Simulation summary

Crystal & Space group & System & Functional & Remark & Result \\
\hline
HfTi$_2$Ni$_3$PdAs$_4$ & #6 & - & r2SCAN meta-GGA & - & C$_v$(50 K) 63 J/(mol K); C$_v$(100 K) 160 J/(mol K); C$_v$(200 K) 234 J/(mol K); C$_v$(298 K) 255 J/(mol K); C$_v$(600 K) 270 J/(mol K); C$_v$(1000 K) 273 J/(mol K) \\
TiTa$_5$C$_3$ & #12 & - & r2SCAN meta-GGA & - & energy above the convex hull 115 meV/atom; cohesive energy E$_c$ 8.07 eV atom⁻¹; DOS(E$_F$) 0.42 per eV per atom; bare Sommerfeld coefficient 8.91 mJ/(mol K²); density 13.18 g/cm3; formation enthalpy with spin-orbit coupling -0.602 eV atom⁻¹ \\
TaWIr$_2$ & #51 & - & r2SCAN meta-GGA & - & energy above the convex hull 51 meV/atom; cohesive energy E$_c$ 8.03 eV atom⁻¹; DOS(E$_F$) 0.58 per eV per atom; bare Sommerfeld coefficient 5.48 mJ/(mol K²); density 20.23 g/cm3; formation enthalpy with spin-orbit coupling -0.490 eV atom⁻¹ \\
a-Al–Ta–Hf–O (12.4 at.% Al, 11.7 at.% Ta, 9.4 at.% Hf and 66.6 at.% O) & - & - & r2SCAN+rVV10 & a learned potential made the glass & S$_{vib}$ at T = 300 K 2.18 k_B per atom; zero point energy E$_{ZP}$ 76.9 meV/atom \\
AgTmTe2 & P-3m1, #164 & - & r2SCAN+rVV10, harmonic & - & ω$_{upper}$/ω$_{lower}$ of the lowest phonon gap (r2SCAN, 1 if none) 1; r2SCAN zero-point vibrational energy 16.7 meV/atom; entropy of lattice vibrations at 298 K at the r2SCAN level 193.6 J/(mol K) \\
Rh$_3$CuAl$_2$ & #123 & element: Al & r2SCAN, harmonic & - & ω$_{upper}$/ω$_{lower}$ of the lowest phonon gap (r2SCAN, 1 if none) 1.14; r2SCAN zero-point vibrational energy 40.2 meV/atom; entropy of lattice vibrations at 298 K at the r2SCAN level 164.4 J/(mol K); Al phonon band center from r2SCAN 304 cm⁻¹; average force constant of the Al atoms from the r2SCAN meta-GGA 153 N/m; 1D u$_{rms}$(Al) at 0 K (r2SCAN) 0.0475 Å \\
Pt$_5$Ni(010) slab & #65 & slab thickness = 17.4 Å & PBEsol+DMFT & - & γ 32.982 mJ/(mol K²) \\
CoPdSn4 & P4/mmm & - & PBEsol+DMFT & - & γ 8.442 mJ/(mol K²) \\